Computed values

Cs3Rb2Ti8O18 (space group Pm, no. 6)
functional: r2SCAN meta-GGA
remark: the magnetic order is undecided
magnetic moment per atom: 0.03 Bohr magnetons per atom

LaIrH6 (space group R-3m)
functional: r2SCAN meta-GGA
effective mass of electrons in the (001) plane: 1.3 mₑ
me*[001]: 0.39 mₑ

4H-silicon carbide (space group P63mc, no. 186), Ga replacing Si, Wyckoff site 2b, x = 1/3, y = 2/3, z = 0.25
functional: r2SCAN with HSE06 band edges
remark: further charges may be stable
(0/-) level relative to the valence band maximum: 0.37 eV
(0/-) level's depth below the conduction band minimum: 2.77 eV
experiment: SiC (4H, P63mc): defect level above the valence band = 267 meV (for Ga, acceptor, cubic site, photoluminescence), defect level above the valence band = 290 meV (for Ga, acceptor, Hall effect)

AgMnP2O7 (space group P21/c, no. 14)
functional: HSE06 hybrid DFT
theoretical direct band gap: 2.81 eV

CuGePS (space group R3m), (11-20) surface, 7.5 Å film
functional: DFT (PBEsol)
surface ionization potential: 5.18 eV

RbPtO2 (space group Cmcm)
functional: r2SCAN meta-GGA
me*[001]: 5.8 mₑ

RbAlTi2O6 (space group C2/c)
functional: r2SCAN meta-GGA
Vzz(Rb): 6.13 ×10²¹ V/m²
rubidium electric field gradient (EFG) asymmetry parameter: 0.59
magnitude of the Rb quadrupole coupling constant: 19.8 MHz
highest nuclear quadrupole resonance frequency of rubidium: 10.4 MHz
Vzz(Al): 0.87 ×10²¹ V/m²
aluminum electric field gradient (EFG) asymmetry parameter: 0.38

Rb3Np3ZrSe8 (space group R-3m, no. 166)
functional: r2SCAN+rVV10 shifted to the HSE06 gap
theoretical optical absorption onset relative to Eg: 0.21 eV
optical absorption edge at 10 μm⁻¹ (direct transitions only): 1.77 eV
α_dir(589 nm): 12 per μm
photovoltaic efficiency limit of a 0.5 μm film from direct optical transitions: 26.2 %